Calculated properties

With PET-OMat-S+D3(BJ) (machine-learned potential), we obtain for BiScCl6 (space group R-3) a volume of the unit cell (hexagonal axes) of 622.7 Å³, a number of atoms in the cell of 24 and a volume per atom of 25.95 Å³. With DFT-HSE06, we obtain for Zr3Nb2N6 (space group P63/mmc) a unit cell volume of 521.0 Å³, a number of atoms in the cell of 44 and a volume per atom of 11.84 Å³. Calculations on hexagonal GaP with SevenNet-l3i5 (machine-learned potential) yield a cell volume of 83.68 Å³ and a number of atoms in the cell of 4. With HSE06+D3(BJ), we obtain for CdI2-type SiS2 (space group P-3m1) a unit cell volume (Z = 1) of 51.21 Å³. Calculations on CaGeAs (space group P21/m) with r²SCAN+rVV10 yield a cell volume of 317.2 Å³ and a number of formula units Z of 4. With DFT-r2SCAN, we obtain for Na3Ba3Sb2Bi (space group P-62m) a cell volume V (9 atoms) of 325.6 Å³ and a volume per atom of 36.18 Å³. Calculations on PdSe (space group Fm-3m) with DFT-PBEsol yield a cell volume of 140.5 Å³, a number of formula units Z of 4 and a volume per atom of 17.57 Å³. With DFT-PBEsol, we obtain for Au3AgCu2 (space group P4/mmm) a unit cell volume of 90.36 Å³ and a number of atoms in the cell of 6. Calculations on LiZn2BO4 (space group Pc) with DFT-PBEsol yield a volume of the unit cell (Z = 2) of 149.3 Å³. With PET-MAD-S 1.6 (machine-learned potential), we obtain for CMo2 (space group P-3m1) a volume of the conventional unit cell of 37.69 Å³ and a number of formula units Z of 1. With DFT-r2SCAN, we obtain for Sr2AuIn (space group P21/m) a volume of the conventional unit cell (8 atoms) of 264.3 Å³ and a volume per atom of 33.04 Å³. Calculations on LiCu3TiS4 (space group P-43m) with optB88-vdW yield a unit-cell volume (9 atoms) of 166.1 Å³. Calculations on Sc3InN4 (space group Pmmn) with r²SCAN+D3(BJ)-ATM+SOC yield a unit cell volume of 185.7 Å³, a number of formula units Z of 2 and a volume per atom of 11.61 Å³. With r²SCAN+rVV10, we obtain for PbHg4Se2Te3 (space group I-4m2) a unit cell volume of 689.4 Å³, a number of atoms in the cell of 20 and a volume per atom of 34.47 Å³. With DFT-r2SCAN, we obtain for MnNi5As (space group P4/mmm) a unit cell volume of 84.21 Å³, a number of atoms in the cell of 7 and a volume per atom of 12.03 Å³. With DFT-r2SCAN, we obtain for U3Co2Si7 (space group Cmmm) a unit cell volume of 392.9 Å³ and a number of formula units Z of 2.